Calculated properties

[r2SCAN] HfAg₂O₃ (P6₃/mcm): calculated density = 8.10 g/cm^3, energy above the lowest-energy combination of other phases = 48 meV per atom, energy of cohesion = 5.36 eV atom⁻¹
[PET-MAD-S 1.6 (machine-learned potential)] In₃P₂As (P3̄m1): lowest Γ-point phonon frequency excluding acoustic modes (imaginary reported as negative) = 52.57 cm^-1
[HSE06, on the structure from r2SCAN+U] V₂CuO₆ (P1̄): electronic dielectric constant = 4.51
[SOGGA11] NbZrSc₆ (Pmm2): density of states N(E) averaged over approximately EF ± 0.2 eV = 1.440 states/eV per atom
[r2SCAN] α-Gd₂S₃: K/G = 2.06, longitudinal speed of sound = 4.69 km/s, transverse sound velocity = 2.55 km/s, mean sound velocity vm = 2.84 km/s, Debye temperature = 301 K, κ_min = 0.69 W m⁻¹ K⁻¹
[HSE06] ordered Sr₀.₅Ca₀.₅Al₀.₅Ga₀.₅ (F4̄3m): calculated energy gap = 0.00 eV
[MACE-MPA-0 (machine-learned potential)] InZn₄Cu₅ (P4/mmm): V/N = 13.8 Å3/atom
[r2SCAN with HSE06 band edges] NZP-type RbZr₂P₃O₁₂, point defect Oᵢ: number of unpaired electrons in the +1 charge state = 1, number of unpaired electrons in the 0 charge state = 0.00, number of unpaired electrons in the -1 charge state = 1, number of unpaired electrons in the -2 charge state = 0.00
[PET-OMat-S (machine-learned potential)] LiMgBa₆ (I4/mmm): G_Hill = 6.23 GPa, Young's modulus (Voigt–Reuss–Hill average) = 15.26 GPa, C11 = 16.16 GPa, C12 = 6.22 GPa, C13 = 6.54 GPa, C33 = 12.82 GPa
[r2SCAN] V5Pd (Cmmm): V 3d orbital occupancy per atom = 4.0, V 3d-band center vs. EF (occupied states) = -1.59 eV, Pd 4d orbital occupancy per atom = 9.1, Pd 4d-band center vs. EF (occupied states) = -4.33 eV
[r2SCAN] Ga₃Zr₄Y₂C₃ (C2/c): distance between the nearest zirconium and carbon atoms = 2.28 Å, distance between the nearest yttrium and carbon atoms = 2.52 Å, distance between the nearest zirconium and gallium atoms = 2.92 Å
[r2SCAN] ScAgBaS₃ (P2₁/m): me* along b = 0.40 m0, electron effective mass me* at 6° from a = 0.47 m0, electron effective mass along a direction 6° from the reciprocal axis c* = 2.4 m0